First-principles data

Q: What does r2SCAN give for non-crystalline Zr–Ti (62 at.% Zr and 38 at.% Ti) (remark: a learned potential made the glass; some cells are partly ordered; this method failed its lab check)?
A: The total thermal conductivity at 300 K is 5.29 W/m·K, the electronic thermal conductivity at 300 K is 4.62 W/m·K and the lattice thermal conductivity at 300 K is 0.66 W/m·K.